Crystal & Symmetry & Theory & Result \\
\hline
FeNi2CuN & P4/mmm & r2SCAN meta-GGA & resistivity times mean free path along worst axis 31.8 ×10⁻¹⁶ Ω m² \\
TiNi3Zn2 & P-3m1 & r2SCAN meta-GGA & resistivity times mean free path along worst axis 26.7 ×10⁻¹⁶ Ω m²; spin polarisation of current -8 % \\
VCuZn2 & P4/mmm & r2SCAN meta-GGA & resistivity times mean free path along worst axis 19.2 ×10⁻¹⁶ Ω m² \\
CuSnAs & P3m1 & r2SCAN meta-GGA & resistivity times mean free path along worst axis 33.4 ×10⁻¹⁶ Ω m² \\
NbNi2TeSe & Pnma & r²SCAN+rVV10 & resistivity times mean free path along worst axis 315 ×10⁻¹⁶ Ω m² \\
Sr5Cr5O14 & R-3m & r²SCAN+U & resistivity times mean free path along worst axis 162 ×10⁻¹⁶ Ω m²; spin polarisation of current 100 % \\
Y3Ag2In9 & Immm & r2SCAN meta-GGA & resistivity times mean free path along worst axis 33.3 ×10⁻¹⁶ Ω m² \\
Sr2CuAu4Al3 & P-4m2 & r2SCAN meta-GGA & resistivity times mean free path along worst axis 27.3 ×10⁻¹⁶ Ω m² \\
Mo2Ni3Ge & P63/mmc & r2SCAN meta-GGA & resistivity times mean free path along worst axis 22.8 ×10⁻¹⁶ Ω m² \\
Hf4Ti3 & P63/m & r2SCAN meta-GGA & resistivity times mean free path along worst axis 23.5 ×10⁻¹⁶ Ω m² \\
TiTaFeRu & P4mm & r2SCAN meta-GGA & resistivity times mean free path along worst axis 12.8 ×10⁻¹⁶ Ω m²; spin polarisation of current 23 % \\
YbNi2Ge & P63/mmc & r2SCAN meta-GGA & resistivity times mean free path along worst axis 12.5 ×10⁻¹⁶ Ω m² \\